First-principles data

crystal, method, result
ScAlN2(010) [Pmc2_1] [wurtzite (10-10)] covered by CdO(100) [Fm-3m], r2SCAN+rVV10 with HSE06 band edges, valence band offset (CdO relative to ScAlN2) -0.914 eV; conduction band offset (CdO relative to ScAlN2) -4.25 eV
Cu2O(110) [Pn-3m] covered by LuNiSb(110) [F-43m], r2SCAN+rVV10 with HSE06 band edges, valence band offset (LuNiSb relative to Cu2O) 1.57 eV; conduction band offset (LuNiSb relative to Cu2O) -0.0373 eV
K2Pt(110) [Fm-3m] covered by BiAlO3(11-20) [R3c], r2SCAN+rVV10 with HSE06 band edges, valence band offset (BiAlO3 relative to K2Pt) -1.11 eV; conduction band offset (BiAlO3 relative to K2Pt) 0.744 eV
PbTiO3(100) [P4mm] covered by KMgF3(100) [Pm-3m], r2SCAN+rVV10 with HSE06 band edges, valence band offset (KMgF3 relative to PbTiO3) -3.93 eV; conduction band offset (KMgF3 relative to PbTiO3) 3.01 eV
TlCl(110) [Pm-3m] covered by GaAs(110) [F-43m], r2SCAN+rVV10 with HSE06 band edges, valence band offset (GaAs relative to TlCl) 2.22 eV; conduction band offset (GaAs relative to TlCl) 1.26 eV
CaZn2As2(0001) [P-3m1] covered by AlF3(01-12) [R-3c], r2SCAN+rVV10 with HSE06 band edges, valence band offset (AlF3 relative to CaZn2As2) -9.29 eV; conduction band offset (AlF3 relative to CaZn2As2) 0.244 eV
BaNiO3(11-20) [P6_3/mmc] covered by CaO(100) [Fm-3m], r2SCAN+rVV10 with HSE06 band edges, valence band offset (CaO relative to BaNiO3) 1.46 eV; conduction band offset (CaO relative to BaNiO3) 3.57 eV
P63/mmc MoSe2(0001) on R-3 MgTiO3(0001), r2SCAN+rVV10 with HSE06 band edges, valence band offset (MoSe2 relative to MgTiO3) 1.30 eV; conduction band offset (MoSe2 relative to MgTiO3) -2.57 eV